First-principles data

At the BEEF-vdW level, Os substituting for Ru in Ta2Ru (P-3m1) (1 in 12) shows a substitution energy of -0.09 eV.
According to HSE, the (01-11) Sm2O2Se surface (P-3m1) (O termination above Sm, from the bulk band edges) (remark: 4f levels left out) has a surface electron affinity of 2.29 eV.
According to r²SCAN, SrPdCuAl5 (Imm2) has an absorption of a small sphere in water (400 to 700 nm) of 12 μm²/μm³ and an absorption of a small sphere in water (700 to 1350 nm) of 5.6 μm²/μm³.
According to EAM (force field), Al3CuAg2 (Pm) (remark: doubtful: it relaxed to a cell whose proportions differ from the given one's by over 8%; without LO-TO splitting) has a highest zone-center phonon frequency of 295 cm⁻¹.
At the rSCAN level, NbTaGe (P4/nmm) shows a density of states within about 0.2 eV of the Fermi level of 0.491 states/eV per atom.
According to r²SCAN, PdRh9Cr2 (P4/mmm) has a magnetisation of 0.16 T and a spin polarisation at Fermi level of 29 %.
According to r2SCAN+rVV10, PbS3 (P21/m) has a hole density of states mass of 0.46 m_e, an effective density of valence states at 300 K of 7.7e+18 per cm³ and a distance to the next valence band of 0.83 eV.
At the HSE level, InPO4 (Pmn21) shows a calculated least direct gap of 4.87 eV.
At the WC level, ordered ZnSe0.6Te0.4 (Imm2) (remark: doubtful: it includes the strain energy of another functional's geometry) shows a formation energy of -0.55 eV per atom.
At the r2SCAN with HSE06 band edges level, H_i in clinosafflorite (CoAs2) shows a transition level above valence band (+1/0) of 0.27 eV and a transition level below conduction band (+1/0) of 0.01 eV.
According to HISS, InCuMgTeS2 (Cm) has an energy of mixing from MgCuInTe3 and MgCuInS3 in the Cm structure of 24.87 meV/atom.
At the r2SCAN+rVV10 with HSE06 band edges level, Pm-3m CsCl(100) on Pnma CsPbBr3(010) shows a valence offset (film less substrate) of -3.11 eV and a conduction offset (film less substrate) of 1.82 eV.
According to r²SCAN, CdBeGe2Sb4 (I-4) has a density of 5.51 g/cm³, an energy above competing phases of 49 meV/atom and a cohesive energy of 2.83 eV/atom.
At the SevenNet-l3i5 (machine-learned potential) level, CuWTi (I4mm) (remark: doubtful: it relaxed to a cell whose proportions differ from the given one's by over 8%) shows a formation energy of 0.04 eV per atom.
According to r2SCAN+rVV10, R-3m Y2C(0001) grown on P63/mmc Ta4AlC3(0001) has a work of separation of 2.96 J/m², a shortest distance across of 3.03 Å and a contact potential of -0.402 eV.
At the r2SCAN+rVV10 level, AgP15 (P-1) shows an exfoliation energy of 24.9 meV/Å², an exfoliation energy of 47 meV/atom, a layer ionisation energy of 5.39 eV and a layer electron affinity of 4.05 eV.